* CaAg5 (F-43m): r2SCAN meta-GGA minimum Ag–Ag interatomic distance 2.76 Å, distance between the nearest calcium and silver atoms 3.24 Å
* Cs2RbCu2Br6 (P-1): r2SCAN+U+rVV10 distance between the nearest copper and bromine atoms 2.38 Å, distance between the nearest rubidium and bromine atoms 3.31 Å, distance between the nearest cesium and bromine atoms 3.58 Å